DFT results

K₂CaMnCl₆ [R3̄] / r2SCAN+U+rVV10 / ΔEf -2.22 eV per atom